DFT results

| Crystal | Space group | Functional | Result |
|---|---|---|---|
| In3B2Sb5 | C2/m | r2SCAN meta-GGA | conventional cell volume 498.3 Å³; number of formula units Z 2 |
| ordered Ge0.75Si0.25 | R-3m | GFN1-xTB (tight binding) | volume of the unit cell (hexagonal axes, 24 atoms) 569.6 Å³; volume per atom 23.73 Å³ |
| Cs2PtBr2F4 | I4/mmm | r2SCAN+rVV10 | unit-cell volume 417.8 Å³; number of atoms in the cell 18; volume per atom 23.21 Å³ |
| NbMoSn2 | Cmmm | r2SCAN meta-GGA | unit cell volume (Z = 6) 533.3 Å³ |
| Sr2GeO4 | Ama2 | SevenNet-l3i5 (machine-learned potential) | unit cell volume (Z = 4) 449.5 Å³ |
| L21 LuAu2In | - | DFT (PBEsol) | volume of the unit cell 315.8 Å³; number of atoms in the cell 16; volume per atom 19.73 Å³ |
| Sn2TiSiO8 | Cmm2 | MACE-MPA-0 (machine-learned potential) | volume of the conventional unit cell 259.5 Å³; number of formula units Z 2 |
| CsSi | P-43n | r2SCAN+rVV10 | volume of the conventional unit cell 2433 Å³; number of atoms in the cell 64 |
| Ca3Y | Pm-3m | WC | cell volume V 148.2 Å³; number of atoms in the cell 4 |
| BaRh2P2 | I4/mmm | r2SCAN meta-GGA | unit cell volume 198.4 Å³; number of atoms in the cell 10 |
| Cd3HgSe4 | R3m | r2SCAN+D3(BJ)-ATM | unit cell volume (hexagonal axes) 687.8 Å³; number of formula units Z 3; volume per atom 28.66 Å³ |
| K5AuO2Te | P4/mmm | DFT (PBEsol) | unit cell volume (9 atoms) 262.9 Å³ |
| HfSe2S | P21/m | r2SCAN meta-GGA | unit-cell volume 185.5 Å³; number of formula units Z 2; volume per atom 23.19 Å³ |
| SnSi3 | R3m | CHGNet 0.3.0 (machine-learned potential) | unit cell volume (hexagonal axes) 286.9 Å³; number of formula units Z 3; volume per atom 23.91 Å³ |
| Al7P5As2 | R3m | DFT (PBEsol) | unit cell volume (hexagonal axes, 42 atoms) 888.1 Å³; volume per atom 21.14 Å³ |
| CdZn3S2Te2 | P3m1 | DFT-LDA | unit cell volume 191.6 Å³; number of formula units Z 1; volume per atom 23.94 Å³ |